Computed values

Task: estimate the r²SCAN result for Ca₂HoBiMn₄O₁₂ in #6.
Answer: unit cell volume 217.2 Å³, number of atoms in the cell 20 and volume per atom 10.86 Å³